First-principles data

Tl<sub>2</sub>Pb<sub>2</sub>NpO<sub>6</sub> [C2/m] was studied in r²SCAN, where its absolute value of the spin moment μ<sub>S</sub> at the Np site (SOC included) equals 0.92 μB and its spin contribution to the total magnetic moment with SOC equals 0.95 μB per formula unit.
PbCo<sub>2</sub>(HPO<sub>3</sub>)<sub>3</sub> [Cm] was studied in r²SCAN+U, where its effective mass of electrons along the crystallographic b axis equals 8.1 m0.
Within r²SCAN, Ta<sub>2</sub>WCu [Fm-3m] is found to have a volume of 16.1 Å³ per atom.
HfZr<sub>3</sub>Sb<sub>4</sub> [R3] was studied in r²SCAN, where its plasma frequency ω<sub>p</sub> equals 3.75 eV, its Fermi velocity v<sub>F</sub> (rms) equals 5.39 ×10⁵ m/s, its ρ<sub>0</sub> × λ equals 20.1 ×10⁻¹⁶ Ω m², its lowest Drude plasma frequency equals 3.74 eV, its maximum plasma energy ħω_p equals 3.77 eV and its best-axis ρλ equals 19.9 ×10⁻¹⁶ Ω m².
Within r²SCAN+U+rVV10, MgMnI<sub>4</sub> [R-3m] is found to have an EFG tensor eigenvalue V<sub>zz</sub> for Mg of 0.00 ×10²¹ V/m², an EFG tensor eigenvalue V<sub>zz</sub> for Mn of -0.029 ×10²¹ V/m², a Mn quadrupolar asymmetry parameter η<sub>Q</sub> of 0.00, a modulus of the manganese nuclear quadrupole coupling e²Qq/h of 0.235 MHz and a maximum manganese nuclear quadrupole resonance (NQR) frequency of 0.070 MHz.
GaSe(0001) (P6<sub>3</sub>/mmc) on CeO<sub>2</sub>(111) (Fm-3m) was studied in r²SCAN+rVV10, where its work per unit area to separate the interface into two free surfaces equals 0.456 J/m², its d<sub>min</sub> (film–substrate) equals 3.36 Å and its interface dipole (ID) equals -0.406 eV.
Within r²SCAN, Ca<sub>4</sub>P<sub>2</sub>Te(100) [I-42d] (remark: may be polar) is found to have a surface energy γ of 0.90 J/m².
Within HSE, MgAl<sub>2</sub>SiN<sub>4</sub> [I-42m] is found to have a theoretical band-gap energy of 4.48 eV.